V3WS8 [P-6m2], using the WMo3S8 cell parameters
functional: PBEsol+DMFT
γel: 35.71 mJ/(mol K²)

Ga5MnU [P4/mmm]
functional: r2SCAN
energy above the hull (EAH): 0.0 meV per atom
cohesive energy per atom: 3.60 eV per atom
density of states at the Fermi level: 0.40 per eV per atom
band value of the electronic specific heat coefficient: 6.58 mJ/(mol K²)
density: 8.31 g/cm3
SOC-corrected formation energy: -0.326 eV per atom